Calculated properties

La2NiGa4Sn2 [I4/mmm] by r2SCAN → energy above hull 131 meV/atom, cohesive energy 3.92 eV/atom, states at Fermi level 0.42 per eV per atom, unenhanced Sommerfeld coefficient 8.91 mJ/(mol K²), density 7.26 g/cm³, formation energy with spin-orbit coupling -0.539 eV/atom
SrTiPd6 [P4/mmm] by r2SCAN → energy above hull 78 meV/atom, cohesive energy 4.41 eV/atom, states at Fermi level 0.43 per eV per atom, unenhanced Sommerfeld coefficient 8.16 mJ/(mol K²), density 9.65 g/cm³
Ta3W [Immm] by r2SCAN → heat capacity at constant pressure at 300 K 99.6 J/(mol K), specific heat at 300 K 0.137 J/(g K), electrons part of heat capacity 2.4 J/(mol K)
MgVSi2O6 [C2/c] by r2SCAN+U → vibrational entropy (50 K) 5 J/(mol K), vibrational entropy (100 K) 25 J/(mol K), vibrational entropy (200 K) 84 J/(mol K), vibrational entropy (298 K) 141 J/(mol K), vibrational entropy (600 K) 276 J/(mol K), vibrational entropy (1000 K) 393 J/(mol K)
PtNi7 [P-6m2], -1.2% biaxial strain in the (0001) plane by PBEsol+DMFT → electronic heat capacity coefficient γ 141.76 mJ/(mol K²)
Y2Hf2Ir3 [R-3m] by r2SCAN → energy above hull 0.0 meV/atom, cohesive energy 7.01 eV/atom, states at Fermi level 0.31 per eV per atom, unenhanced Sommerfeld coefficient 5.04 mJ/(mol K²), density 12.61 g/cm³, formation energy with spin-orbit coupling -0.963 eV/atom
CuSe6F2 [P-1] by r2SCAN+rVV10 → vibrational entropy (50 K) 63.9 J/(mol K), vibrational entropy (100 K) 146.7 J/(mol K), vibrational entropy (200 K) 267.3 J/(mol K), vibrational entropy (298 K) 348.3 J/(mol K), vibrational entropy (600 K) 498.6 J/(mol K), vibrational entropy (1000 K) 612.0 J/(mol K)
ZrVFe4 [F-43m] by r2SCAN → energy above hull 86 meV/atom, cohesive energy 4.91 eV/atom, states at Fermi level 1.04 per eV per atom, unenhanced Sommerfeld coefficient 14.70 mJ/(mol K²), density 7.30 g/cm³